Simulation summary

[DD-RSH-CAM] rutile titanium dioxide (P42/mnm), O(i) center (remark: further charges may be stable): transition level ε(2-/0) measured from the VBM = 2.45 eV, transition level ε(2-/0) measured down from the CBM = 1.63 eV
[PBE0] monoclinic zirconia (P21/c), Ti(Zr)–O(i) (remark: the host may rearrange around Ti_Zr–O_i(-3)): transition level ε(3-/2-) measured from the VBM = 4.38 eV